Simulation summary

BGaP2 (P-4m2); r2SCAN meta-GGA; cell volume V: 63.37 Å³; number of atoms in the cell: 4; volume per atom: 15.84 Å³
CaNiSi3Sr (P-62m); DFT (PBEsol); cell volume V: 360.1 Å³; number of formula units Z: 3
CrLiSe2 (I4_1/amd); r²SCAN+rVV10; unit cell volume: 291.2 Å³; number of formula units Z: 4
Ca4Fe2O7 (C2/m); r²SCAN+U; cell volume: 329.4 Å³; number of atoms in the cell: 26
BiPt5 (C2/m); r²SCAN+rVV10; unit-cell volume: 203.5 Å³; number of formula units Z: 2
CaHf4N5 (R-3m); r2SCAN meta-GGA; unit cell volume (hexagonal axes, 30 atoms): 363.0 Å³
Al4Ir2MoNb (P-4m2); PET-OMat-S (machine-learned potential); unit cell volume (Z = 1): 122.2 Å³
hexagonal close-packed thulium; DFT-LDA; unit cell volume: 54.32 Å³; number of atoms in the cell: 2; volume per atom: 27.16 Å³
Ta3B4 (Immm); SevenNet-l3i5 (machine-learned potential); volume of the conventional unit cell (14 atoms): 146.4 Å³
Ag2CaInS4 (I-42m); r2SCAN meta-GGA; unit cell volume: 353.6 Å³; number of atoms in the cell: 16
Li9NTe3 (Pm-3m); WC; cell volume (Z = 1): 226.4 Å³
PTa2 (Pnma); OFR2; unit cell volume: 187.0 Å³; number of atoms in the cell: 12; volume per atom: 15.58 Å³
CsO3Br (R3m); MACE-MPA-0+D3(BJ) (machine-learned potential); cell volume (hexagonal axes): 314.2 Å³; number of formula units Z: 3
MgO6Sr2Te (C2/m); r2SCAN meta-GGA; cell volume V (Z = 2): 248.9 Å³
InNa4ScSe8Y2 (C2/m); DFT (PBEsol); conventional cell volume: 771.7 Å³; number of atoms in the cell: 32
AlBGa4N6 (R3); r2SCAN meta-GGA; volume of the conventional unit cell (hexagonal axes): 365.9 Å³; number of atoms in the cell: 36; volume per atom: 10.16 Å³
IPRb4 (R-3m); r2SCAN meta-GGA; unit-cell volume (hexagonal axes): 908.1 Å³; number of atoms in the cell: 18; volume per atom: 50.45 Å³
AsCrO6Sn (P4_2nm); r²SCAN+U; cell volume V: 186.1 Å³; number of atoms in the cell: 18
GaRuSr2 (R3m); HSE06 hybrid DFT; unit cell volume (hexagonal axes, Z = 3): 396.0 Å³
Cs4NaO12U3 (Im-3m); r2SCAN meta-GGA; unit-cell volume (Z = 2): 706.8 Å³
RaTl2Po2 (R-3m); r²SCAN+rVV10; unit-cell volume (hexagonal axes): 619.1 Å³; number of atoms in the cell: 15; volume per atom: 41.27 Å³
AlSbSe (P21/m); DFT-LDA; conventional cell volume: 166.5 Å³; number of atoms in the cell: 6; volume per atom: 27.76 Å³
AgCaS3Y (C2/m); SG4; unit cell volume: 507.1 Å³; number of formula units Z: 4
F15H2NORb4Ti2 (P1); r2SCAN meta-GGA; cell volume (25 atoms): 379.0 Å³; volume per atom: 15.16 Å³
helvite (Be3Mn4O12SSi3); rVV10; volume of the unit cell (Z = 2): 573.2 Å³
Li3BiF6 (P63/m); HSEsol; cell volume (20 atoms): 239.0 Å³
K2AgVSe4 (Fddd); r²SCAN+rVV10; volume of the unit cell (Z = 8): 1833 Å³
Al2Be3Co2Rh4 (I4mm); r2SCAN meta-GGA; volume of the unit cell (22 atoms): 250.6 Å³
TiNbSnC (P-6m2); HSE06 hybrid DFT; volume of the unit cell (Z = 2): 120.4 Å³
Mg2STe (I-42d); SevenNet-0 (machine-learned potential); unit cell volume: 447.3 Å³; number of formula units Z: 4
AgCoP (F-43m); DFT (PBEsol); unit cell volume: 169.9 Å³; number of atoms in the cell: 12
LaNiSi2 (Cmcm); MACE-MPA-0 (machine-learned potential); cell volume (Z = 4): 289.9 Å³; volume per atom: 18.12 Å³